Calculated properties

SrSnTe2 (P4/mmm), electrons
functional: HSE06 with spin–orbit coupling
highest power factor over relaxation time (with a coefficient of at least 100 microvolt per K, 300 K): 2.9 ×10¹⁰ W/(m K² s)
highest power factor over relaxation time (with a coefficient of at least 100 microvolt per K, 600 K): 45 ×10¹⁰ W/(m K² s)

PbFCl-type SrClF, electron carriers
functional: HSE06 with spin–orbit coupling
highest power factor over relaxation time (300 K): 3.3 ×10¹⁰ W/(m K² s)
highest power factor over relaxation time (600 K): 12 ×10¹⁰ W/(m K² s)
highest power factor over relaxation time (900 K): 25 ×10¹⁰ W/(m K² s)

SrTa2O6 (C2/m, monoclinic), electron carriers
functional: r2SCAN with spin–orbit coupling
highest power factor over relaxation time (300 K): 15 ×10¹⁰ W/(m K² s)
highest power factor over relaxation time (600 K): 34 ×10¹⁰ W/(m K² s)
highest power factor over relaxation time (900 K): 41 ×10¹⁰ W/(m K² s)

tetragonal LiInO2, electron carriers
functional: r2SCAN with spin–orbit coupling
highest power factor over relaxation time (300 K): 2.3 ×10¹⁰ W/(m K² s)
highest power factor over relaxation time (600 K): 6.3 ×10¹⁰ W/(m K² s)
highest power factor over relaxation time (900 K): 12 ×10¹⁰ W/(m K² s)